{"formula": "tetragonal Zn2SeTe", "sg": "P4/mmm, No. 123", "xc": "PET-OMat-S (machine-learned potential)", "shear modulus (Hill average) [GPa]": 30.00, "Young's modulus (Hill average) [GPa]": 77.98, "elastic constant C11 [GPa]": 100.2, "elastic constant C12 [GPa]": 50.64, "elastic constant C13 [GPa]": 41.60, "elastic constant C33 [GPa]": 116.7}
{"formula": "trigonal BaSrPd2P2", "sg": "P-3m1, No. 164", "case": "(0001)-oriented surface, top layer a half-occupied layer of Ba, then PdP", "xc": "r2SCAN", "tensile surface stress averaged over directions [N/m]": 0.7}